Calculated properties

When α-SrUO₄ (01-12) covered by tetragonal TlInSe₂ (100) is calculated with r²SCAN+rVV10, the interfacial work of separation is 0.40 J m-2, the minimum interfacial distance is 2.50 Å and the interfacial dipole energy is 0.84 eV.
We ran PBEsol on ordered Ga₀.₄Al₀.₆N(100) surface (space group C2/m) (9.8 Å film) and found that its surface energy γ is 1.8 J m-2.